[PET-OMAD-S (machine-learned potential)] Be3N2 (space group P63/mmc), +2.4% biaxial strain in the (0001) plane, other dimensions held (remark: without LO-TO splitting): highest zone-center phonon frequency = 1079 cm-1
[r2SCAN] MoNb₂Ta (space group F-43m, cubic): bulk modulus = 206 GPa
[r2SCAN+rVV10] Au (111) [Fm-3m] grown on CdBr₂ (0001) [P6₃mc] [4H polytype] (remark: this method failed a lab check: work of separation): work of separation = 0.373 J/m²
[PET-OMat-S (machine-learned potential)] Zr2Ta3NbN2 (space group P4mm), -0.8% biaxial strain in the (001) plane: energy relative to the unstrained cell = 1.714 meV/atom, mean in-plane stress, positive in tension = -2.234 GPa
[r2SCAN with HSE06 band edges] Lu2Mo3O12 (space group Pbcn), interstitial Mo, in the growth that favours it most: formation energy with Fermi level at valence band top (charge +6) = -9.20 eV, formation energy with Fermi level at valence band top (charge +5) = -9.22 eV, formation energy with Fermi level at valence band top (charge +2) = -3.26 eV, formation energy with Fermi level at valence band top (charge +1) = 0.34 eV, formation energy with Fermi level at valence band top (charge 0) = 5.10 eV
[r2SCAN] AlMg₂Pd₂ (space group Immm, orthorhombic): nearest neighbours (Pd–Al) = 2.47 Å, nearest neighbours (Mg–Pd) = 2.77 Å
[r2SCAN+U+rVV10] CdCl2-type I₂Ni: isochoric specific heat at 298 K = 0.233 J/(g K)
[r2SCAN] CaRuGe3 (space group I4mm): electrons per atom (filled shells, Ru 4d) = 7.6, band centre from the Fermi level (filled shells, Ru 4d) = -2.40 eV, electrons per atom (filled shells, Ge 4s) = 1.5, band centre from the Fermi level (filled shells, Ge 4s) = -8.40 eV, electrons per atom (filled shells, Ge 4p) = 2.8, band centre from the Fermi level (filled shells, Ge 4p) = -3.18 eV
[HSE06] K2MnSn3O8 (space group R3m): largest atomic moment = 4.17 μB, magnetisation = 0.00 T, lead of parallel spins over the best other order = -2 meV per magnetic atom
[r2SCAN+U] CsF₆IrNi (space group Imma, orthorhombic): distance to the next valence band of its spin = 0.00 eV
[r2SCAN] Ba₂Ga₆IrRh (space group C2/m, monoclinic): states at the Fermi level = 0.28 per eV per atom
[QSGW] GeMgO₆Y₂ (space group R-3, rhombohedral): calculated smallest direct gap = 8.284 eV
[r2SCAN+rVV10] AgCaSb (space group P6₃mc, hexagonal): bulk modulus = 58 GPa
[PBEsol+DMFT at 600 K with a fixed double counting] Co₂InPr (space group Pmma, orthorhombic), double counting: fixed, bands: pbesol, kelvin: 600 (remark: 4f levels left out): magnetic ions' share of the states at the poorer edge of the gap by DMFT, taken as 0 if there is no gap or a wide band sets it = 0.00 %
[r2SCAN] Zr3V2Ga6 (space group Pmmn): field gradient Vzz (V) = 4.45 ×10²¹ V/m², field gradient's asymmetry (V) = 0.71, quadrupole coupling size (V) = 5.59 MHz, highest NQR line (V) = 1.13 MHz
[r2SCAN] RhSn₂Y₆ (space group P-62m, hexagonal): resistivity times mean free path along worst axis = 68.1 ×10⁻¹⁶ Ω m², spin polarisation of current = 6 %